{"formula": "RbCaBr3", "sg": "Pnma, orthorhombic", "xc": "r2SCAN", "total magnetic moment [μB per formula unit]": 0.00}